DFT results

| compound | symmetry | theory | heat capacity at constant pressure at 300 K by PBEsol [J/(mol K)] | expt. |
|---|---|---|---|---|
| Zr2SnC MAX phase | - | PBEsol, quasi-harmonic to first order, at constant pressure | 86.8 | - |
| CsCl-type AuZn | - | PBEsol, quasi-harmonic to first order, at constant pressure | 52.8 | heat capacity 52.6 J/(mol K) (298 K) |
| tetragonal Mg5TlGa2 | I4/mcm | PBEsol, quasi-harmonic to first order, at constant pressure, with the electrons' part, if any | 199.2 | - |
| hexagonal Zr5Bi3As | P63/mcm | PBEsol, quasi-harmonic to first order, at constant pressure, with the electrons' part, if any | 225.0 | - |
| tetragonal NaDyPb2 | P4/mmm | PBEsol, quasi-harmonic to first order, at constant pressure | 103.2 | - |
| tetragonal LiSrSF | P4/nmm | PBEsol, quasi-harmonic to first order, at constant pressure, with the electrons' part, if any | 90.4 | - |
| inverse perovskite Nd3PbN | - | PBEsol, quasi-harmonic to first order, at constant pressure, with the electrons' part, if any | 121.0 | - |
| hexagonal La3HfSb5 | P63/mcm | PBEsol, quasi-harmonic to first order, at constant pressure, with the electrons' part, if any | 225.0 | - |
| CsCl-type YbAg | - | PBEsol, quasi-harmonic to first order, at constant pressure, with the electrons' part, if any | 52.8 | - |
| cubic TbAs | Fm-3m | PBEsol, quasi-harmonic to first order, at constant pressure, with the electrons' part, if any | 48.8 | - |